orthorhombic CaO₃ in Aea2, #41 (temp. 300 K) was studied in DFT-r2SCAN, where its third-order anharmonic force in classically sampled thermal configurations as a percent of the harmonic force equals 20.
Within DFT-r2SCAN, tetragonal GaZrSbO₆ in P4₂nm, #102 (temp. 600 K) is found to have a third-order anharmonic force in classically sampled thermal configurations as a percent of the harmonic force of 19, a four-phonon share of heat-carrying phonon scattering in per cent of 8 and a coherence contribution to lattice thermal conductivity in percent of 17.
Within DFT-r2SCAN, orthorhombic YScSe₃ in Pnma, #62 (temp. 300 K) is found to have a third-order anharmonic force in classically sampled thermal configurations as a percent of the harmonic force of 18, a four-phonon share of heat-carrying phonon scattering in per cent of 17 and a coherence contribution to lattice thermal conductivity in percent of 17.
In4SbAs3 in P-43m (at 300 K) was studied in r²SCAN+rVV10, where its third-order anharmonic force in classically sampled thermal configurations as a percent of the harmonic force equals 19, its four-phonon share of heat-carrying phonon scattering in per cent equals 22 and its coherence contribution to lattice thermal conductivity in percent equals 1.
monoclinic Hf₂TiNi₂Pd₂As₄ in Pm, #6 (temp. 600 K) was studied in DFT-r2SCAN, where its third-order anharmonic force in classically sampled thermal configurations as a percent of the harmonic force equals 25, its four-phonon share of heat-carrying phonon scattering in per cent equals 6 and its coherence contribution to lattice thermal conductivity in percent equals 8.
Within r²SCAN+U, NiCr2GeO6 in R3 (at 600 K) is found to have a third-order anharmonic force in classically sampled thermal configurations as a percent of the harmonic force of 18, a four-phonon share of heat-carrying phonon scattering in per cent of 5 and a coherence contribution to lattice thermal conductivity in percent of 4.
Within r²SCAN+rVV10, orthorhombic BaAl₂S₄ in Cccm, #66 (temp. 600 K) is found to have a third-order anharmonic force in classically sampled thermal configurations as a percent of the harmonic force of 23, a four-phonon share of heat-carrying phonon scattering in per cent of 13 and a coherence contribution to lattice thermal conductivity in percent of 7.
monoclinic Ca₃Si₂P₄ in P2₁/c, #14 (temp. 600 K) was studied in DFT-r2SCAN, where its third-order anharmonic force in classically sampled thermal configurations as a percent of the harmonic force equals 25, its four-phonon share of heat-carrying phonon scattering in per cent equals 8 and its coherence contribution to lattice thermal conductivity in percent equals 17.
Within DFT-r2SCAN, rhombohedral Mg₂MnAl₃S₈ in R-3m, #166 (temp. 600 K) is found to have a third-order anharmonic force in classically sampled thermal configurations as a percent of the harmonic force of 25, a four-phonon share of heat-carrying phonon scattering in per cent of 9 and a coherence contribution to lattice thermal conductivity in percent of 20.
tetragonal BeGeSb₂ in I-42d, #122 (temp. 600 K) was studied in r²SCAN+rVV10, where its third-order anharmonic force in classically sampled thermal configurations as a percent of the harmonic force equals 23, its four-phonon share of heat-carrying phonon scattering in per cent equals 20 and its coherence contribution to lattice thermal conductivity in percent equals 1.
Within DFT-r2SCAN, YMoN3 in Pmc21 (at 300 K) is found to have a third-order anharmonic force in classically sampled thermal configurations as a percent of the harmonic force of 13, a four-phonon share of heat-carrying phonon scattering in per cent of 7 and a coherence contribution to lattice thermal conductivity in percent of 4.
Ba2Mn(BO3)2 in R-3m (at 300 K) was studied in r²SCAN+U, where its third-order anharmonic force in classically sampled thermal configurations as a percent of the harmonic force equals 14, its four-phonon share of heat-carrying phonon scattering in per cent equals 20 and its coherence contribution to lattice thermal conductivity in percent equals 29.